Simulation summary

| formula | space group | method | result |
|---|---|---|---|
| ordered Sn0.25Si0.25Ge0.5O2 | P-1, triclinic | PBE | cell volume 119.7 Å³; number of atoms in the cell 12 |
| HfNbS2Te2 | P3m1, trigonal | optPBE-vdW | cell volume (Z = 1) 156.1 Å³ |
| In2Au4SbBi | Fmmm, orthorhombic | r2SCAN | cell volume 759.2 Å³; number of atoms in the cell 32 |
| Sn5STe4 | R-3m, rhombohedral | SevenNet-0 (machine-learned potential) | cell volume (hexagonal axes) 935.7 Å³; number of formula units Z 3 |